Calculated properties

At the r2SCAN+rVV10 level, Sn2H3CPO3Cl2(01-1) in P-1 (H (out of SnH) termination above HC (out of HCOCl), Sn, H, O, half a layer of P2O2, OCl (out of HCOCl), Cl, Sn (out of SnH) and SnH) shows a mean in-plane tensile surface stress of 0.1 N/m.
At the DFT (r2SCAN) level, La2RhZn4Ga3 in P-4m2 shows an electric field gradient V_zz at La of -2.79 ×10²¹ V/m², a (V_xx − V_yy)/V_zz at the La site of 0.96, a La NQCC (absolute value) of 13.9 MHz, a highest pure quadrupole resonance frequency of lanthanum of 2.69 MHz, an electric field gradient V_zz at Rh of 6.52 ×10²¹ V/m² and a (V_xx − V_yy)/V_zz at the Rh site of 0.00.
According to r2SCAN with HSE06's shift, amorphous Hf0.83Si0.1La0.07O1.97 (remark: a learned potential made the glass) has a calculated Tauc optical gap of 5.650 eV and a RI at 633 nm of 2.020.
According to r2SCAN+rVV10, Ta2B (001) on a SrO (100) substrate (remark: this method failed a lab check: work of separation) has an ideal work of separation of 1.19 J m⁻².
According to DFT (r2SCAN), Ba2CuZn3 in Fmmm has a plasma energy of 4.13 eV, an rms band velocity at the Fermi level of 5.60 ×10⁵ m/s, an interconnect figure of merit ρλ of 17.7 ×10⁻¹⁶ Ω m², a minimum plasma energy ħω_p of 3.80 eV, a largest principal plasma frequency of 4.36 eV and a best-axis ρλ of 17.0 ×10⁻¹⁶ Ω m².
At the r2SCAN+rVV10 shifted to the HSE06 gap level, KZnNpSe3 in Cmcm shows a calculated E_onset − E_g of 0.16 eV, an absorption threshold for vertical transitions at α = 10 μm⁻¹ of 2.26 eV and an ideal solar cell efficiency η (thickness L = 0.5 μm, direct absorption) of 24.4 %.
According to DFT (r2SCAN), NbWMo in C2/m has an electric field gradient V_zz at Mo of 0.23 ×10²¹ V/m², a (V_xx − V_yy)/V_zz at the Mo site of 0.41, a Mo NQCC (absolute value) of 0.121 MHz and a highest pure quadrupole resonance frequency of molybdenum of 0.035 MHz.
At the BLYP level, LaLu5N6 in C2/m (remark: doubtful: it includes the strain energy of another functional's geometry) shows a heat of formation of -1.6 eV/atom.